First-principles data

* Hf2CN in R-3m: DFT (r2SCAN) volume per atom 12.1 Å³ per atom